Simulation summary

rhombohedral LuBiO3 in R-3, no. 148; GGA-PBEsol; unit cell volume (hexagonal axes): 441.7 Å³; number of atoms in the cell: 30